Computed values

| compound | space group | method | vibrational entropy at 50 K [J/(mol K)] | vibrational entropy at 100 K [J/(mol K)] | vibrational entropy at 200 K [J/(mol K)] | vibrational entropy at 298 K [J/(mol K)] | vibrational entropy at 600 K [J/(mol K)] | vibrational entropy at 1000 K [J/(mol K)] | observed |
|---|---|---|---|---|---|---|---|---|---|
| FeSbSe | P21/c, #14 | DFT (r2SCAN) | 5.1 | 23.4 | 59.7 | 86.1 | 135.9 | 173.7 | - |
| chlorothionite K2CuSO4Cl2 | - | DFT (r2SCAN) | 39 | 105 | 208 | 281 | 431 | 551 | - |
| ZnBa2P2 | Ibam, #72 | r²SCAN+rVV10 | 27.5 | 74.0 | 144.5 | 190.5 | 275.5 | 338.5 | - |
| dysprosium oxide (Dy2O3) | Ia-3, #206 | DFT (r2SCAN) | 8.5 | 29.5 | 74.0 | 111.0 | 189.0 | 250.5 | standard entropy 150 J/(mol K) (α cubic) |
| thallium(I) orthovanadate (Tl3VO4) | Imm2, #44 | DFT (r2SCAN) | 76.0 | 145.6 | 239.2 | 302.4 | 428.0 | 526.4 | - |
| AgCu7 | I4/mmm, #139 | DFT (r2SCAN) | 22.4 | 86.4 | 196.0 | 269.6 | 404.8 | 505.6 | - |
| AmOI | P4/nmm, #129 | r²SCAN+rVV10 | 20.4 | 47.7 | 86.4 | 112.5 | 162.6 | 200.1 | - |
| MnYS3 | Pnma, #62 | DFT (r2SCAN) | 12.5 | 44.0 | 104.0 | 148.0 | 231.0 | 294.0 | - |
| PrOBr | P4/nmm | r²SCAN+rVV10 | 10.8 | 33.0 | 68.1 | 93.3 | 142.2 | 179.7 | - |
| Fe2Se3S | Pm | DFT (r2SCAN) | 4.8 | 30.6 | 93.6 | 144.0 | 241.8 | 316.8 | - |
| CoHoC2 | Amm2, #38 | DFT (r2SCAN) | 5.6 | 22.4 | 54.8 | 81.2 | 138.8 | 186.4 | - |
| CaFeO2Cl | C2/m | r²SCAN+U | 7.5 | 30.0 | 77.5 | 115.5 | 194.0 | 255.5 | - |
| SmMg2H7 | P41212 | DFT (r2SCAN) | 9 | 30 | 72 | 108 | 211 | 316 | - |
| BaGeTeO6 | P312, #149 | DFT (r2SCAN) | 16.2 | 48.6 | 115.2 | 173.7 | 305.1 | 413.1 | - |
| Mg5CaSe6 | C2/m, #12 | DFT (r2SCAN) | 34 | 131 | 293 | 403 | 606 | 757 | - |
| TiBi2O5 | Cmc21, #36 | DFT (r2SCAN) | 26.4 | 70.4 | 147.2 | 206.4 | 328.8 | 427.2 | - |
| Mn3SiS2F6 | C2, #5 | r²SCAN+U | 26 | 86 | 199 | 289 | 475 | 623 | - |
| LaAgSe2 | P21/c | r²SCAN+rVV10 | 27.6 | 72.0 | 132.4 | 170.4 | 239.2 | 290.0 | - |
| Sr2LaSbO6 | R-3 | DFT (r2SCAN) | 25 | 78 | 175 | 251 | 407 | 530 | - |
| Zr3Pd4Bi4 | I-42m | DFT (r2SCAN) | 58 | 168 | 329 | 432 | 620 | 760 | - |
| TiAg2BaO4 | I222, #23 | DFT (r2SCAN) | 38.4 | 95.2 | 182.4 | 245.6 | 372.0 | 470.4 | - |
| B2 YIn | Pm-3m | DFT (r2SCAN) | 15.4 | 38.6 | 69.4 | 88.6 | 123.0 | 148.4 | - |
| wurtsalt ZrZnN2 | - | DFT (r2SCAN) | 5.6 | 21.6 | 54.8 | 82.8 | 143.6 | 192.0 | - |
| Cu2Rb3Cl7 | Ccce, #68 | r²SCAN+rVV10 | 78 | 200 | 373 | 485 | 690 | 841 | - |
| Mn2YO5 | Pbam, #55 | r²SCAN+U | 4.0 | 23.2 | 76.0 | 128.0 | 244.8 | 341.6 | - |
| TiGd2O5 | Pnma, #62 | DFT (r2SCAN) | 11.2 | 41.6 | 108.8 | 164.8 | 286.4 | 384.0 | - |
| rock-salt manganese sulfide (MnS) | - | DFT (r2SCAN) | 5.4 | 20.2 | 46.4 | 64.4 | 98.0 | 123.4 | standard entropy 78.2 J/(mol K) (green, 298 K) |
| CaP2N4 | Cc, #9 | DFT (r2SCAN) | 3.5 | 17.5 | 53.2 | 88.2 | 176.4 | 256.2 | - |
| CsC3N3Se3 | C2/c, #15 | r²SCAN+rVV10 | 75 | 153 | 261 | 336 | 483 | 599 | - |
| MgAl2VO6 | P1 | r²SCAN+U | 2 | 15 | 68 | 126 | 266 | 386 | - |
| trigonal chromium(III) sulfide (Cr2S3) | - | DFT (r2SCAN) | 5.0 | 25.0 | 75.5 | 116.0 | 197.0 | 259.5 | - |
| 3R-calcium disilicide (CaSi2) | - | DFT (r2SCAN) | 3.3 | 17.1 | 48.6 | 73.2 | 121.8 | 159.3 | - |